[PET-OMAD-S (machine-learned potential)] cesium chloride (CsCl) (space group F-43m): cell volume = 454.4 Å³, number of atoms in the cell = 8
[rigid-ion Morse (force field)] ZnSiO3 (space group C2/m) (remark: doubtful: it relaxed to a cell whose proportions differ from the given one's by over 8%): cell volume V (20 atoms) = 215.7 Å³, volume per atom = 10.79 Å³